Simulation summary

compound; space group; method; remark; result
NaAcS2; I41/amd; r2SCAN+rVV10; -; "energy above the convex hull 0.0 meV/atom; cohesive energy 4.89 eV/atom; theoretical density 4.79 g/cc; ΔHf (incl. SOC) -2.108 eV/atom"
CaIn2F8; C2/m; r²SCAN; -; "energy above the convex hull 100 meV/atom; cohesive energy 4.36 eV/atom; theoretical density 4.49 g/cc"
Sr2Pb2ErCu3O8; P4/mmm; r2SCAN+U; 4f levels left out; "energy above the convex hull 18 meV/atom; theoretical density 7.85 g/cc; M_tot (excl. 4f) 0.00 μB per formula unit; ΔHf (incl. SOC) -1.976 eV/atom"
NaCaBe2(BO3)2F; Cc; r²SCAN; -; "energy above the convex hull 13 meV/atom; cohesive energy 6.10 eV/atom; theoretical density 2.76 g/cc"
C17H15BrO2; P21; r2SCAN+rVV10; -; "energy above the convex hull 203 meV/atom; cohesive energy 5.05 eV/atom; theoretical density 1.65 g/cc"
PbHSe; P21/c; r2SCAN+rVV10; -; "energy above the convex hull 85 meV/atom; cohesive energy 3.08 eV/atom; theoretical density 5.87 g/cc; ΔHf (incl. SOC) -0.299 eV/atom"
Li2PtI6; R-3; r2SCAN+rVV10; -; "energy above the convex hull 0.0 meV/atom; cohesive energy 2.73 eV/atom; theoretical density 5.65 g/cc; ΔHf (incl. SOC) -0.706 eV/atom"
Cs3Sn2I5Cl2; I4/mmm; r2SCAN+rVV10; -; "energy above the convex hull 64 meV/atom; cohesive energy 2.91 eV/atom; theoretical density 3.98 g/cc; ΔHf (incl. SOC) -1.302 eV/atom"